Calculated properties

r2SCAN run on zircon-type ZrSiO4 finished: volume of the conventional unit cell = 262.8 Å³, number of formula units Z = 4, volume per atom = 10.95 Å³